[r2SCAN] LaWN₃ (Ama2, #40): conventional cell volume (Z = 4) = 332.4 Å³
[MACE-MPA-0 (machine-learned potential)] UFeSi (Pnma): conventional cell volume (Z = 4) = 183.5 Å³
[r2SCAN-L] Zr₄Ru₈SnGe₃ (Pm3̄m, #221): conventional cell volume = 253.1 Å³, number of formula units Z = 1, volume per atom = 15.82 Å³
[PBEsol+D3(BJ)] B3 BeS: conventional cell volume (8 atoms) = 111.3 Å³
[PBEsol] CdSnSeTe (P3m1, #156): conventional cell volume (4 atoms) = 130.9 Å³
[PBEsol] Na3As-type Li₃P (remark: doubtful): conventional cell volume (Z = 2) = 117.1 Å³, volume per atom = 14.64 Å³
[Stillinger-Weber (force field)] ZnCd₅S₂SeTe₃ (Cm, #8): conventional cell volume (Z = 2) = 689.2 Å³, volume per atom = 28.72 Å³
[r2SCANh] Li5CuO3 (P2/m): conventional cell volume (Z = 1) = 87.39 Å³
[r2SCAN] Rb₃LaF₆ (P2₁/c, #14): conventional cell volume (Z = 2) = 445.2 Å³, volume per atom = 22.26 Å³
[PBE] Hf₃TiO₈ (Cmmm, #65): conventional cell volume = 253.5 Å³, number of atoms in the cell = 24
[r2SCAN] hcp Hf (P63/mmc): conventional cell volume = 44.70 Å³, number of atoms in the cell = 2
[PBEsol] Ba₂O (P4/nmm, #129): conventional cell volume = 236.5 Å³, number of formula units Z = 2, volume per atom = 39.41 Å³